We ran HSE06 hybrid DFT on ordered CuGa₀.₅Al₀.₅ (space group C2/m) and found that its lowest zone-center optical phonon frequency (negative if imaginary) is 98.04 cm⁻¹.

When SrAg₆F₈ (space group R3̄) is calculated with r2SCAN meta-GGA, the lowest zone-center optical phonon frequency (negative if imaginary) is 30.84 cm⁻¹.